Computed values

r2SCAN+U predicts that triclinic O₈PuSe₂Sr (P-1, #2) has a ⟨q_Bader⟩(Sr) of 1.69 e, a ⟨q_Bader⟩(Pu) of 2.80 e, a ⟨q_Bader⟩(Se) of 2.08 e and a ⟨q_Bader⟩(O) of -1.08 e.
r2SCAN predicts that tetragonal NbRh₅Ti₄ (P4/mmm, #123) has a ⟨q_Bader⟩(Ti) of 1.44 e, a ⟨q_Bader⟩(Nb) of 1.00 e and a ⟨q_Bader⟩(Rh) of -1.35 e.
r2SCAN+rVV10 gives NaAuBr4·2H2O (Pnma) a ⟨q_Bader⟩(Na) of 0.90 e, a ⟨q_Bader⟩(Au) of 0.54 e, a ⟨q_Bader⟩(O) of -1.23 e, a ⟨q_Bader⟩(H) of 0.59 e and a ⟨q_Bader⟩(Br) of -0.34 e.
r2SCAN gives rhombohedral Mg₃Ni₈Zr (R3m, #160) a ⟨q_Bader⟩(Mg) of 1.58 e, a ⟨q_Bader⟩(Zr) of 1.49 e and a ⟨q_Bader⟩(Ni) of -0.78 e.
r2SCAN+U gives orthorhombic Cl₇K₂Pu₂ (Cmmm, #65) a ⟨q_Bader⟩(K) of 0.88 e, a ⟨q_Bader⟩(Pu) of 1.86 e and a ⟨q_Bader⟩(Cl) of -0.78 e.
r2SCAN+rVV10 gives Bi3InSe6 (P21/m) a ⟨q_Bader⟩(Bi) of 1.11 e, a ⟨q_Bader⟩(In) of 1.22 e and a ⟨q_Bader⟩(Se) of -0.76 e.
r2SCAN gives W3TeO12 (P1) a ⟨q_Bader⟩(W) of 3.21 e, a ⟨q_Bader⟩(Te) of 3.61 e and a ⟨q_Bader⟩(O) of -1.10 e.
r2SCAN gives La4IrSi (P21/m) a ⟨q_Bader⟩(La) of 1.06 e, a ⟨q_Bader⟩(Ir) of -2.31 e and a ⟨q_Bader⟩(Si) of -1.95 e.